First-principles data

Q: What does r2SCAN give for ZrTiSb2 (P21, monoclinic)?
A: The reflectance dip wavelength is 480 nm and the reflectivity at the bottom of the spectral dip is 44 %.

Task: estimate the r2SCAN+rVV10 result for Ta2PtS7 (C2/m).
Answer: single-crystal elastic constant C46 -11.2 GPa

Q: What does r2SCAN give for CaLa2SnO6 (R-3)?
A: The frequency of the highest phonon mode is 659 1/cm, the average phonon frequency is 298 1/cm, the Debye temperature from the mean phonon frequency is 571 K, the width of the widest forbidden frequency range between phonon bands is 9 1/cm, the vibrational zero-point energy is 55.3 meV atom⁻¹ and the constant-volume specific heat (Cv, 298 K) is 0.383 J/(g K).

Q: What does HSE06 give for a vacancy on the Cd sublattice in wurtz-stannite Li2CdSiS4?
A: The (0/−2) thermodynamic transition level above the valence band edge is 1.68 eV and the (0/−2) thermodynamic transition level below the conduction band edge is 2.19 eV.

Task: estimate the r2SCAN result for the (1 1 0) facet of TiMo5Si2 (P-4m2, tetragonal) (top layer 2 Si, then 2 Mo).
Answer: work function 4.62 eV

Q: What does r2SCAN+D3(BJ) give for 1T-Lu2CCl2?
A: The enthalpy of formation is -1.88 eV atom⁻¹.

Q: What does r2SCAN+rVV10 give for cubic LaS(100) grown on α-V3S(110)?
A: The interface separation energy is 1.98 J/m², the closest atomic contact across the interface is 2.35 Å and the ΔΦ (LaS relative to V3S) is -1.59 eV.

Q: What does r2SCAN give for ZrRuCo4 (F-43m) (-2% biaxial strain in the (001) plane)?
A: The N(E) within ~0.2 eV of E_F is 0.951 states/eV per atom, the near-E_F spin polarization is -51.57 % and the maximum atom-resolved spin moment is 1.712 Bohr magnetons.

Q: What does r2SCAN give for TmPd2Ge (Pnma, orthorhombic)?
A: The n(Tm 5d) per atom summed over filled states is 1.9, the DOS-weighted average of E − E_F over occupied Tm 5d states is -2.93 eV, the n(Pd 4d) per atom summed over filled states is 9.3, the DOS-weighted average of E − E_F over occupied Pd 4d states is -3.61 eV, the n(Ge 4s) per atom summed over filled states is 1.3 and the DOS-weighted average of E − E_F over occupied Ge 4s states is -9.55 eV.

Task: estimate the r2SCAN result for the (0 0 1) facet of AgRuO4 (I41/a, tetragonal) (top layer 2 O, then AgRu, pattern: 2 of 2 that end so).
Answer: work function 5.90 eV

Task: estimate the PBEsol result for In2GaAl2Sb5 (R3m, rhombohedral).
Answer: c44 22.38 GPa, ν_H 0.281, empirically predicted hardness H_V 3.724 GPa, speed of sound (longitudinal, polycrystalline) 3.974 km s⁻¹, shear sound speed (polycrystalline) 2.193 km s⁻¹ and Θ_D (elastic) 231.2 K

Task: estimate the r2SCAN result for Sc3Mg2Zr3 (Immm, orthorhombic).
Answer: d_NN(Zr–Zr) 3.15 Å, NN Sc–Mg separation 3.18 Å and NN Sc–Zr separation 3.18 Å

Q: What does r2SCAN shifted to the HSE06 gap give for K2Pu2O7 (C2/c, monoclinic)?
A: The index of refraction for b-polarized light (589 nm) is 2.66, the principal index of refraction at λ = 589 nm with vibration direction 56° from c is 2.75 and the index of refraction at 21° to the a-axis for a wavelength of 589 nm is 3.29.

Q: What does HISS give for N substituting for C (site 2 of 2) in Hf4Ti2Al3C3 (C2/c) (1 in 6)?
A: The N(E) within ~0.4 eV of E_F is 0.253 states/eV per atom.

Task: estimate the r2SCAN result for C15H14N3O2Pd (P-1, triclinic).
Answer: r²SCAN energy gap without spin-orbit interaction 1.73 eV

Task: estimate the PBEsol+DMFT result for the (1 0 0) facet of Rb2NiCl5 (I4mm, tetragonal) (10.5 Å thick film).
Answer: largest long-lived d-shell local moment in the paramagnetic state 1.057 Bohr magnetons and largest instantaneous d-electron local moment 1.398 Bohr magnetons

Task: estimate the PBEsol result for ScAsSe (I4/mmm).
Answer: lowest zone-centre optic mode frequency (negative when imaginary) -142.4 1/cm

Task: estimate the r2SCAN result for SnO2 (Pmn21, orthorhombic) (remark: doubtful: this method may have relaxed the cell to another structure than the given one).
Answer: lowest zone-centre optic mode frequency (negative when imaginary) 85.24 1/cm and average ε_∞ 4.832
When SnO2 (rutile, P42/mnm) is measured, the electronic permittivity is 3.92 (low temperature).

Task: estimate the TM result for Ga2SiS (I-42d).
Answer: electron effective mass 0.43 m0

Task: estimate the r2SCAN+rVV10 result for VS3 (P21/m, monoclinic) (at T = 600 K).
Answer: median velocity of phonons carrying heat along the best-conducting direction 2.9 km s⁻¹ and median lifetime of the phonons responsible for heat conduction along the easiest heat-flow direction 3.7 ps

Q: What does r2SCAN+rVV10 give for the (10-11) facet of Ca3As2 (P-3m1, trigonal) (top layer Ca, then As, from the bulk band edges)?
A: The conduction band minimum below the vacuum level is 1.60 eV.

Task: estimate the HSE06 + SOC result for free holes in TiS5 (Cmcm, orthorhombic).
Answer: maximum S²σ/τ at 300 K 11 ×10¹⁰ W/(m K² s), maximum S²σ/τ at 600 K 11 ×10¹⁰ W/(m K² s) and maximum S²σ/τ at 900 K 19 ×10¹⁰ W/(m K² s)

Q: What does r2SCAN give for Ir2S3 (Pbcn, orthorhombic)?
A: The single-crystal elastic constant C44 is 139 GPa, the single-crystal elastic constant C55 is 86.0 GPa and the single-crystal elastic constant C66 is 97.7 GPa.

Task: estimate the r2SCAN result for Ba2Pd2Au15 (R-3m, rhombohedral).
Answer: mean net atomic charge of Ba from Bader analysis 1.41 e, mean net atomic charge of Pd from Bader analysis -0.03 e and mean net atomic charge of Au from Bader analysis -0.18 e

Q: What does r2SCAN+rVV10 give for As2S3 (R-3m, rhombohedral)?
A: The electron effective mass is 0.29 m0.

Q: What does r2SCAN give for Hf2AuP (R-3m)?
A: The V/N is 19.3 Å³/atom.

Task: estimate the r2SCAN result for ZrCoCu (Cmcm, orthorhombic).
Answer: bulk modulus B_0 165 GPa

Q: What does HSE06 + SOC give for free holes in ZrS2 (P63mc, hexagonal)?
A: The maximum S²σ/τ at 300 K is 12 ×10¹⁰ W/(m K² s) and the maximum S²σ/τ at 900 K is 56 ×10¹⁰ W/(m K² s).

Q: What does r2SCAN give for LuPt2Si (Pnma, orthorhombic)?
A: The computed electronic band gap is 0.00 eV.

Q: What does linear response in PBEsol give for PtTe5 (P2/m)?
A: The λ is 0.40.

Task: estimate the r2SCAN result for γ-P3N5 (Imm2, orthorhombic).
Answer: optical permittivity ε_opt 4.83, ionic dielectric constant 4.76, optical index n 2.20, Δn 0.195, reflectance R (hν < E_g) 0.140 and electronic polarizability 10.0 Å³ per formula unit

Q: What does r2SCAN with HSE06 band edges give for a H interstitial defect in BaNb2O6 (Pbam, orthorhombic) (under the most favorable growth conditions for the defect)?
A: The defect formation energy E^f for a mid-gap Fermi level is -0.04 eV.